Crystal & Symmetry & System & Functional & Remark & Result \\
\hline
PdTl$_{2}$Cl$_{6}$ & Fm$\bar{3}$m, #225 & - & LDA & - & birefringence (extraordinary less ordinary index) 0.000 \\
monolayer ZrS$_{3}$/NbSe$_{2}$ & - & - & r²SCAN+rVV10 & - & unrelaxed work of separation 0.282 J/m²; spacing 3.353 Å; work function of the contact 5.779 eV; change of vacuum level on adding the sheet -0.118 eV \\
TaGe & P2$_{1}$3, #198 & - & PBEsol with the coupling to phonons & - & Sommerfeld coefficient γ 2.00 mJ/(mol K²) \\
NbRuCuAl & F$\bar{4}$3m, #216 & - & r²SCAN & - & volume 14.4 Å³ per atom \\
NbMoPt6 & Pmm2 & - & r²SCAN & - & quadrupole coupling size (Mo) 1.05 MHz; highest NQR line (Mo) 0.291 MHz \\
Mg$_{3}$Zr$_{12}$Ti & P4/mmm, #123 & - & r²SCAN & - & field gradient Vzz (Ti) -1.43 ×10²¹ V/m²; field gradient's asymmetry (Ti) 0.00; quadrupole coupling size (Ti) 8.57 MHz; highest NQR line (Ti) 1.84 MHz \\
Heusler YPd$_{2}$Pb & Fm$\bar{3}$m, #225 & - & r²SCAN & - & energy of formation -0.74 eV per atom \\
Sr$_{4}$Se$_{3}$S & P2/c, #13 & - & r²SCAN+rVV10 & - & gap slope with pressure -43.5 meV/GPa; calculated gap slope with log volume 2.11 eV; calculated least direct gap slope with log volume 2.11 eV; hydrostatic bulk modulus 48.5 GPa \\
Sn2As2Te5 & P-3m1 & holes & r²SCAN + spin-orbit coupling & The undoped crystal's own electrons and holes change the coefficient by 10 μV/K or more up to 10¹⁹ per cm³ at 300 K, up to 10²⁰ at 600 K and up to 10²⁰ at 900 K, and the second set's often at heavier doping and lower temperature too. Those values hang on the gap, and on giving electrons and holes the same relaxation time. r2SCAN usually makes a gap too narrow & highest power factor over relaxation time (300 K) 25 ×10¹⁰ W/(m K² s); highest power factor over relaxation time (600 K) 43 ×10¹⁰ W/(m K² s) \\
BaGaSnSb$_{3}$ & P2$_{1}$/m, #11 & (010) surface plane, film thickness 4.5 Å & PET-OMAD-S (machine-learned potential) & - & surface energy 0.29 J/m² \\
wurtzite gallium mononitride & - & C-Li pair (C$_\text{N}$–Li$_\text{Ga}$) & HSE06 & C_N–Li_Ga(+5) can rearrange into a lower defect; C_N–Li_Ga(+5) may not be converged; C_N–Li_Ga(+3) can rearrange into a lower defect; C_N–Li_Ga can rearrange into a lower defect & transition level above valence band (+5/+3) 0.09 eV; transition level below conduction band (+5/+3) 3.10 eV \\
BaCoPtO$_{4}$ & Pmc2$_{1}$, #26 & - & r²SCAN+U & - & energy of formation -1.55 eV per atom \\
K$_{2}$Se$_{3}$(100) (Cmc2$_{1}$)/CdSnAs$_{2}$(110) (I$\bar{4}$2d) junction & - & - & r²SCAN+rVV10 & - & work of separation 0.629 J/m²; shortest distance across 2.43 Å; interface dipole -0.267 eV \\
Rb$_{3}$YbF$_{6}$ & P2$_{1}$/c, #14 & - & r²SCAN & - & site moments (Yb) 0.96 μB \\
Ag$_{5}$ScF$_{8}$ & C2/m, #12 & - & M06-SX & - & calculated band gap 2.91 eV \\
KGdW2O8 & C2/c & - & r²SCAN shifted to the HSE06 gap & - & onset of direct absorption at 1 per μm 4.75 eV; calculated onset above band gap 0.08 eV; onset of direct absorption at 10 per μm 5.13 eV; direct absorption at 589 nm 0.00 per μm; efficiency of an ideal solar cell 0.5 μm thick by direct absorption 0.0 % \\